Calculated properties

Crystal; Space group; Theory; Result
monoclinic Ni3Fe; #12; SevenNet-0 (machine-learned potential); "volume of the unit cell 87.02 Å³; number of formula units Z 2; volume per atom 10.88 Å³"
tetragonal lanthanum vanadate; #88; r2SCAN+rVV10; "volume of the unit cell 319.7 Å³; number of formula units Z 4"